First-principles data

HSE06 run on ZnGeTeO6 (No. 149) finished: calculated minimum direct band gap = 4.07 eV, bandgap calculated with spin–orbit coupling (SOC) = 3.93 eV, calculated smallest same-k valence-to-conduction gap with SOC = 4.08 eV
r²SCAN+rVV10 run on Ge2Bi2Se5 (No. 164), two-dimensional crystal, layer number N = 1 finished: E_vac − E_VBM = 5.62 eV
r2SCAN run on Ce3NiPt2InSn2 (Amm2) finished: volume = 22.5 Å³/atom
r²SCAN+SOC run on ErCuPb (No. 186), electron carriers (remark: The undoped crystal's own electrons and holes change the coefficient by 10 μV/K or more up to 10²¹ per cm³ at 300 K, up to 10²¹ at 600 K and up to 10²¹ at 900 K, and the second set's often at heavier doping and lower temperature too. Those values hang on the overlap, and on giving electrons and holes the same relaxation time. r2SCAN can close a real gap. In the DFT code and without spin-orbit coupling, HSE06 gives these bands no gap) finished: Seebeck coefficient at 300 K and a carrier concentration of 1e+18 cm⁻³ = -14 μV/K, Seebeck coefficient at 300 K and a carrier concentration of 1e+19 cm⁻³ = -14 μV/K, Seebeck coefficient at 300 K and a carrier concentration of 1e+20 cm⁻³ = -14 μV/K, Seebeck coefficient at 300 K and a carrier concentration of 1e+21 cm⁻³ = -13 μV/K